First-principles data

We ran vdW-DF3-opt2 on monoclinic NiP2 (C2/c) and found that its unit cell volume is 175.3 Å³ and its number of formula units Z is 4.

We ran r2SCAN on OsCa₃KO₆ (R-3c) and found that its cell volume V (hexagonal axes) is 879.1 Å³ and its number of formula units Z is 6.

We ran PET-OMat-S+D3(BJ) (machine-learned potential) on cubic double perovskite WZnSr₂O₆ and found that its cell volume (40 atoms) is 514.2 Å³.

When Fe13Ga3 (Amm2) is calculated with PET-OMat-S (machine-learned potential), the unit cell volume (Z = 2) is 383.4 Å³.

When Ni₂Yb₂O₇ (Fd-3m) is calculated with r2SCAN+U, the cell volume V (88 atoms) is 916.1 Å³.

When Cd2SeTe (P4/mmm) is calculated with PET-MAD-S 1.6 (machine-learned potential), the unit cell volume is 102.8 Å³ and the number of formula units Z is 1.

When SnAuCuAg (F-43m) is calculated with MACE-MPA-0 (machine-learned potential), the cell volume V is 288.5 Å³ and the number of formula units Z is 4.

We ran r2SCAN on NiRa₂TeO₆ (Fm-3m) and found that its unit-cell volume is 560.0 Å³ and its number of formula units Z is 4.